Computed values

r²SCAN+rVV10 predicts that Mo3 Se4 Te4 W1 (P3m1, trigonal) has an in-plane (ab) electron effective mass of 0.47 m0.